Computed values

orthorhombic Tm₅Sb₃ (space group Pnma) was studied in r²SCAN+rVV10, where its unit-cell volume (Z = 4) equals 839.7 Å³. delta′-LiAl₃ was studied in r2SCAN, where its cell volume (4 atoms) equals 64.14 Å³. Within PET-OMAD-S (machine-learned potential), trigonal Mg₂CuPAs (space group P3m1) is found to have a volume of the conventional unit cell of 90.44 Å³ and a number of atoms in the cell of 5. Zr2AuIn3 (space group R-3m) was studied in PET-OMat-S (machine-learned potential), where its unit cell volume (hexagonal axes, Z = 3) equals 387.3 Å³. Within r2SCAN, BaYGe (space group I4/mmm) is found to have a volume of the conventional unit cell of 398.6 Å³, a number of formula units Z of 4 and a volume per atom of 33.22 Å³. Within r²SCAN+rVV10, trigonal Pb₂CdI₆ (space group P-3m1) is found to have a volume of the conventional unit cell (9 atoms) of 359.1 Å³. Within r2SCAN, orthorhombic TaW₂ (space group Cmmm) is found to have a cell volume (Z = 4) of 198.3 Å³. Within PET-MAD-S 1.6 (machine-learned potential), monoclinic BaSr₄O₅ (space group C2/m) is found to have a conventional cell volume of 359.8 Å³ and a number of atoms in the cell of 20. triclinic Y₄Ge (space group P-1) was studied in r2SCAN, where its volume of the conventional unit cell (70 atoms) equals 2031 Å³. Within r2SCAN, cubic Cd₄Fe₆Te₁₃ (space group I-43m) is found to have a unit cell volume (46 atoms) of 1664 Å³. Within r²SCAN+rVV10, hexagonal K₂Ru₃Ge₃ (space group P-6m2) is found to have a conventional cell volume of 378.2 Å³ and a number of formula units Z of 2. cubic SbS (space group F-43m) was studied in LDA, where its unit cell volume equals 242.4 Å³, its number of formula units Z equals 4 and its volume per atom equals 30.30 Å³.